First-principles data

Task: estimate the DFT (r2SCAN) result for SrPd$_{2}$InSn (P2$_{1}$/m, no. 11).
Answer: energy above hull 0.0 meV/atom, cohesive energy 3.86 eV/atom, states at Fermi level 0.55 per eV per atom, unenhanced Sommerfeld coefficient 6.55 mJ/(mol K²), density 7.59 g/cm³ and formation energy with spin-orbit coupling -0.730 eV/atom